[r2SCAN] BaRu2Ga2C in P4/mmm, 99Ru Mössbauer spectrum: Ru Mössbauer isomer shift with respect to ruthenium metal = -0.39 mm/s, quadrupole coupling eQV_zz at the Ru site = -0.27 mm/s, EFG tensor eigenvalue Vzz for Ru = -3.51 ×10²¹ V/m², asymmetry parameter η of the Ru EFG tensor = 0.71
[r2SCAN] RuYLa2Sr in No. 123, Ru-99 Moessbauer spectrometry: Ru Mössbauer isomer shift with respect to ruthenium metal = 0.30 mm/s, quadrupole coupling eQV_zz at the Ru site = -0.31 mm/s, EFG tensor eigenvalue Vzz for Ru = -3.97 ×10²¹ V/m², asymmetry parameter η of the Ru EFG tensor = 0.00
[r2SCAN] PdRuSc6 in No. 139, Ru-99 Moessbauer spectrometry: Ru Mössbauer isomer shift with respect to ruthenium metal = 0.04 mm/s, quadrupole coupling eQV_zz at the Ru site = -0.33 mm/s, EFG tensor eigenvalue Vzz for Ru = -4.32 ×10²¹ V/m², asymmetry parameter η of the Ru EFG tensor = 0.00
[r2SCAN] TlRu(SO4)2 in R-3, 99Ru Mössbauer spectrum: Ru Mössbauer isomer shift with respect to ruthenium metal = -0.73 mm/s, quadrupole coupling eQV_zz at the Ru site = 1.39 mm/s, EFG tensor eigenvalue Vzz for Ru = 17.9 ×10²¹ V/m², asymmetry parameter η of the Ru EFG tensor = 0.00
[r2SCAN] Ga3Ru2Ni in No. 65, Ru-99 Moessbauer spectrometry: Ru Mössbauer isomer shift with respect to ruthenium metal = -0.61 mm/s, quadrupole coupling eQV_zz at the Ru site = 0.01 mm/s, EFG tensor eigenvalue Vzz for Ru = 0.148 ×10²¹ V/m², asymmetry parameter η of the Ru EFG tensor = 0.94
[r2SCAN] RhRu2YB in No. 123, Ru-99 Moessbauer spectrometry: Ru Mössbauer isomer shift with respect to ruthenium metal = -0.27 mm/s, quadrupole coupling eQV_zz at the Ru site = -0.79 mm/s, EFG tensor eigenvalue Vzz for Ru = -10.2 ×10²¹ V/m², asymmetry parameter η of the Ru EFG tensor = 0.29
[r2SCAN] RuY5 in No. 12, Ru-99 Moessbauer spectrometry: Ru Mössbauer isomer shift with respect to ruthenium metal = -0.02 mm/s
[r2SCAN] Ba3RuN3 in Cmcm, 99Ru Mössbauer spectrum: Ru Mössbauer isomer shift with respect to ruthenium metal = 0.28 mm/s, quadrupole coupling eQV_zz at the Ru site = -0.32 mm/s, EFG tensor eigenvalue Vzz for Ru = -4.11 ×10²¹ V/m², asymmetry parameter η of the Ru EFG tensor = 0.40
[r2SCAN+rVV10] CsRuN6H18Cl4O8 in No. 148, Ru-99 Moessbauer spectrometry: Ru Mössbauer isomer shift with respect to ruthenium metal = -0.39 mm/s, quadrupole coupling eQV_zz at the Ru site = 1.78 mm/s, EFG tensor eigenvalue Vzz for Ru = 23.0 ×10²¹ V/m², asymmetry parameter η of the Ru EFG tensor = 0.00
[r2SCAN] Ga2RuLi in No. 225, Ru-99 Moessbauer spectrometry: Ru Mössbauer isomer shift with respect to ruthenium metal = -0.30 mm/s, quadrupole coupling eQV_zz at the Ru site = 0.00 mm/s
[r2SCAN] Al2PtRu in No. 123, Ru-99 Moessbauer spectrometry: Ru Mössbauer isomer shift with respect to ruthenium metal = -0.53 mm/s, quadrupole coupling eQV_zz at the Ru site = 0.07 mm/s, EFG tensor eigenvalue Vzz for Ru = 0.90 ×10²¹ V/m², asymmetry parameter η of the Ru EFG tensor = 0.00
[r2SCAN] Fr2RuO2F4 in C2/m, 99Ru Mössbauer spectrum: Ru Mössbauer isomer shift with respect to ruthenium metal = 0.12 mm/s, quadrupole coupling eQV_zz at the Ru site = -0.97 mm/s, EFG tensor eigenvalue Vzz for Ru = -12.5 ×10²¹ V/m², asymmetry parameter η of the Ru EFG tensor = 0.03
[r2SCAN] Al10Ru2U in No. 63, Ru-99 Moessbauer spectrometry: Ru Mössbauer isomer shift with respect to ruthenium metal = -0.31 mm/s, quadrupole coupling eQV_zz at the Ru site = 0.22 mm/s, EFG tensor eigenvalue Vzz for Ru = 2.80 ×10²¹ V/m², asymmetry parameter η of the Ru EFG tensor = 0.20
[r2SCAN] RuFeMnSi in No. 216, Ru-99 Moessbauer spectrometry: Ru Mössbauer isomer shift with respect to ruthenium metal = -0.19 mm/s, quadrupole coupling eQV_zz at the Ru site = -0.04 mm/s, EFG tensor eigenvalue Vzz for Ru = -0.50 ×10²¹ V/m², asymmetry parameter η of the Ru EFG tensor = 0.00
[r2SCAN] ZnRu2Sc3 in No. 123, Ru-99 Moessbauer spectrometry: Ru Mössbauer isomer shift with respect to ruthenium metal = -0.07 mm/s, quadrupole coupling eQV_zz at the Ru site = 0.21 mm/s, EFG tensor eigenvalue Vzz for Ru = 2.68 ×10²¹ V/m², asymmetry parameter η of the Ru EFG tensor = 0.00
[r2SCAN] La2RuRh3 in P63/mmc, 99Ru Mössbauer spectrum: Ru Mössbauer isomer shift with respect to ruthenium metal = 0.00 mm/s, quadrupole coupling eQV_zz at the Ru site = -0.24 mm/s, EFG tensor eigenvalue Vzz for Ru = -3.06 ×10²¹ V/m², asymmetry parameter η of the Ru EFG tensor = 0.00
[r2SCAN] Ti2V3Ru in R-3m, 99Ru Mössbauer spectrum: Ru Mössbauer isomer shift with respect to ruthenium metal = 0.42 mm/s, quadrupole coupling eQV_zz at the Ru site = 0.69 mm/s, EFG tensor eigenvalue Vzz for Ru = 8.90 ×10²¹ V/m², asymmetry parameter η of the Ru EFG tensor = 0.00